r²SCAN gives CoGa2Rh [#225] a cobalt 3d density of states at the Fermi energy per eV per cobalt atom of 0.32, a rhodium 4d density of states at the Fermi energy per eV per rhodium atom of 0.29, a gallium 4s density of states at the Fermi energy per eV per gallium atom of 0.015 and a gallium 4p density of states at the Fermi energy per eV per gallium atom of 0.13.
r²SCAN predicts that FeHf6Sn2 [#189] has a Vzz at the Fe nucleus of 7.73 ×10²¹ V/m², an asymmetry parameter η of the Fe EFG tensor of 0.00, a Vzz at the Sn nucleus of 16.1 ×10²¹ V/m² and an asymmetry parameter η of the Sn EFG tensor of 0.00.
optB88-vdW predicts that Ba2RuAlO6 [Fm-3m] (remark: not the ground state) has a formation energy per atom of -2.8 eV per atom.
r²SCAN + SOC predicts that BiO6RhTe [#163] (remark: The undoped crystal's own electrons and holes change the coefficient by 10 μV/K or more up to 10¹⁸ per cm³ at 900 K, and the second set's often at heavier doping and lower temperature too. Those values hang on the gap, and on giving electrons and holes the same relaxation time. r2SCAN usually makes a gap too narrow. HSE06 gives these bands a gap of 2.36 eV) has an intrinsic thermopower at 600 K with a scattering rate proportional to the density of states of -790 μV K⁻¹ and an intrinsic thermopower at 900 K with a scattering rate proportional to the density of states of -578 μV K⁻¹.